Simulation summary

HSEsol gives LaIrCu [No. 74] a unit cell volume (Z = 4) of 214.6 Å³.

r2SCAN+D4 predicts that SrCu [No. 63] has a volume of the unit cell of 223.0 Å³ and a number of formula units Z of 4.

DFT (r2SCAN) gives K$_{2}$PaMoO$_{6}$ [No. 139] a conventional cell volume (Z = 2) of 287.8 Å³.

DFT (PBEsol) predicts that IrCoCdSi [No. 99] has a cell volume (Z = 1) of 54.02 Å³ and a volume per atom of 13.51 Å³.